First-principles data

Within r2SCAN meta-GGA, CaMgAg6 [Pmm2] is found to have an optical reflectivity R at 450 nm of 74 %, an optical reflectivity R at 550 nm of 84 %, an optical reflectivity R at 633 nm of 86 % and an optical reflectivity R at 650 nm of 87 %.